BiPt5Pd (space group P4/mmm, #123) by r²SCAN -> states at Fermi level with spin-orbit coupling 0.88 per eV per atom
Sn3Mg2 (space group Imma, #74) by r²SCAN -> states at Fermi level with spin-orbit coupling 0.39 per eV per atom
RhFeSb4 (space group P-1, #2) by r²SCAN -> states at Fermi level with spin-orbit coupling 0.45 per eV per atom
Eu3U2O10 (space group C2/m) by r²SCAN -> states at Fermi level with spin-orbit coupling 0.76 per eV per atom
AuGeSi (space group Amm2) by r²SCAN -> states at Fermi level with spin-orbit coupling 0.16 per eV per atom
Ga2Ir4MnCr (space group P4/mmm, #123) by r²SCAN -> states at Fermi level with spin-orbit coupling 0.38 per eV per atom
NiAgAu2 (space group P4/mmm) by r²SCAN -> states at Fermi level with spin-orbit coupling 0.27 per eV per atom
Ga2PtSr (space group Cmcm, #63) by r²SCAN -> states at Fermi level with spin-orbit coupling 0.42 per eV per atom